First-principles data

According to DFT-PBEsol, spinel Ni3Se4 has a cell volume V of 950.9 Å³, a number of formula units Z of 8 and a volume per atom of 16.98 Å³.
At the PET-OMAD-S (machine-learned potential) level, Heusler LuAu2In shows a cell volume V (Z = 4) of 317.1 Å³.
At the DFT-r2SCAN level, LaTaGe (P4/nmm, No. 129) shows a cell volume V (Z = 2) of 140.5 Å³ and a volume per atom of 23.42 Å³.
At the DFT-HSE06 level, LaSc2InN (P4/mmm, No. 123) shows a cell volume V (Z = 1) of 105.3 Å³.
According to SevenNet-0 (machine-learned potential), Zr3W2AlC2 (P3m1) has a cell volume V of 131.2 Å³ and a number of formula units Z of 1.
At the optB88-vdW level, InAlSe2 (R-3m, No. 166) shows a cell volume V (hexagonal axes) of 297.1 Å³ and a number of formula units Z of 3.
According to DFT-r2SCAN, Cd3BeSeTe3 (R3m, No. 160) has a cell volume V (hexagonal axes) of 729.0 Å³ and a number of atoms in the cell of 24.
According to DFT-r2SCAN, CaTeO4 (Pbcn, No. 60) has a cell volume V of 332.4 Å³ and a number of atoms in the cell of 24.
According to DFT (LDA), PbMg4SeTe4 (R3m, No. 160) has a cell volume V (hexagonal axes, Z = 3) of 1001 Å³ and a volume per atom of 33.36 Å³.
At the DFT-r2SCAN level, Ag2Cu2TiS4 (I-42m) shows a cell volume V of 357.2 Å³, a number of formula units Z of 2 and a volume per atom of 19.84 Å³.
At the DFT-r2SCAN level, Ti2PbC (P63/mmc) shows a cell volume V of 124.6 Å³, a number of atoms in the cell of 8 and a volume per atom of 15.58 Å³.
At the r2SCAN+rVV10 level, InOBr (Pmmn, No. 59) shows a cell volume V of 127.4 Å³ and a number of formula units Z of 2.